Calculations on monoclinic Cr2AsP7 (No. 9) with DFT-PBE (remark: another spin order may be lower) yield a net moment of 1.99 μB/formula unit.
With DFT-r2SCAN, we obtain for Zr16CoSi7 (I422) a total magnetic moment per formula unit of 0.00 μB.
Calculations on rhombohedral ScTi2FeO6 (No. 146) with DFT-PBEsol (remark: another spin order may be lower) yield a magnetic moment of 3.0 μB/formula unit.
Calculations on orthorhombic Sr3Mo2Al3 (No. 63) with DFT-r2SCAN (remark: the magnetic order is undecided) yield a total spin moment per formula unit of 0.19 μB.
Calculations on trigonal TiNbFe4 (No. 164) with DFT-PBEsol (remark: doubtful) yield a magnetic moment of 1.20 μB per formula unit.
With DFT-r2SCAN, we obtain for hexagonal Zr3Tc3Si2B (No. 189) a total magnetization per formula unit of 0.00 μB.
Calculations on Ba2Bi2O5 (P21/c) with r2SCAN+rVV10 yield a magnetic moment of 0.00 μB/formula unit.
With DFT (LDA), we obtain for GaNb4S8 (F-43m) a total magnetic moment of 0.00 μB/formula unit.